First-principles data

orthorhombic Hg₃MgSe₂Te₂ in Cmmm, #65 was studied in DFT (LDA), where its unit cell volume equals 385.3 Å³ and its number of formula units Z equals 2. Within r²SCAN+rVV10, monoclinic Br₂Ge₃Se₂ in C2/c, #15 is found to have a unit cell volume of 723.8 Å³ and a number of formula units Z of 4. Si3GeSn2 in Cm was studied in MACE-MPA-0 (machine-learned potential), where its cell volume V (Z = 2) equals 301.5 Å³. rhombohedral barium aluminum zirconium oxide BaAl₂ZrO₆ in R32, #155 was studied in MACE-MPA-0 (machine-learned potential), where its unit cell volume (hexagonal axes, Z = 3) equals 337.3 Å³.